Co$_{2}$FeSi (Fm$\bar{3}$m), (001) biaxial strain, ε = +1.5% by PET-OMat-S (machine-learned potential) -> lowest optical phonon at the zone centre (negative if imaginary) 198.7 cm⁻¹
ordered BaSr$_{0.5}$Ca$_{3.5}$Zn (I4mm) by PET-OMat-S (machine-learned potential) -> lowest optical phonon at the zone centre (negative if imaginary) 34.06 cm⁻¹
AgRuAu$_{2}$ (I$\bar{4}$m2) by DFT (PBEsol) -> lowest optical phonon at the zone centre (negative if imaginary) 116.7 cm⁻¹
Ta$_{2}$WRh (Fm$\bar{3}$m) by hybrid DFT (HSE06) -> lowest optical phonon at the zone centre (negative if imaginary) 147.4 cm⁻¹
KNaCu2Se2 (P-3m1) by DFT (r2SCAN) -> lowest optical phonon at the zone centre (negative if imaginary) 51.39 cm⁻¹
1T-SnSe2 (P-3m1), +3% shear strain between [11-20] and [1-100] by r²SCAN+D3(BJ) -> lowest optical phonon at the zone centre (negative if imaginary) 121.2 cm⁻¹
BaCu3In (I4mm) by DFT (PBEsol) -> lowest optical phonon at the zone centre (negative if imaginary) -35.41 cm⁻¹
NiCuTe (F$\bar{4}$3m), (001) biaxial strain, ε = -3% by hybrid DFT (HSE06) (remark: doubtful: the k-mesh, or the interpolation on it, may be too coarse) -> lowest optical phonon at the zone centre (negative if imaginary) 112.2 cm⁻¹
NbVAl$_{6}$ (P4/mmm) by DFT (PBEsol) -> lowest optical phonon at the zone centre (negative if imaginary) 157.2 cm⁻¹
Ba$_{3}$Sb$_{2}$O$_{8}$ (R$\bar{3}$m) by DFT (PBEsol) -> lowest optical phonon at the zone centre (negative if imaginary) -62.14 cm⁻¹, mean electronic relative permittivity 3.862, long-wavelength refractive index (mean over directions) 1.965, birefringence (extraordinary less ordinary index) 0.056
Be$_{3}$HgTe$_{4}$ (P$\bar{4}$3m), (110) biaxial strain, ε = +3% by DFT (r2SCAN) -> lowest optical phonon at the zone centre (negative if imaginary) 51.48 cm⁻¹
Ca2LaNbO6 (I4/m) by DFT (PBEsol) -> lowest optical phonon at the zone centre (negative if imaginary) -200.3 cm⁻¹, mean electronic relative permittivity 4.834, long-wavelength refractive index (mean over directions) 2.199, birefringence (extraordinary less ordinary index) 0.036
ordered Ga$_{0.8}$Al$_{0.2}$P (I$\bar{4}$m2) by GFN1-xTB (tight binding) -> lowest optical phonon at the zone centre (negative if imaginary) 69.73 cm⁻¹
vanadium disulfide (R$\bar{3}$m), +1.6% equibiaxial strain in (0001), other strain components zero by HSE06+D3(BJ) -> lowest optical phonon at the zone centre (negative if imaginary) 232.9 cm⁻¹
In$_{2}$GaB$_{6}$ (R$\bar{3}$m) by DFT (r2SCAN) (remark: doubtful) -> lowest optical phonon at the zone centre (negative if imaginary) -64.47 cm⁻¹
hcp lutetium, (11$\bar{2}$0) biaxial strain, ε = +3% by BLYP -> lowest optical phonon at the zone centre (negative if imaginary) 62.35 cm⁻¹